r2SCAN+DMFT at 600 K with a fixed double counting run on Sr9Ni2Pd19 (R-3m) finished: magnetic-ion PDOS normalized to the total DOS at the poorer DMFT gap edge (0 when the gap is absent or determined by a wide band) = 0.00 %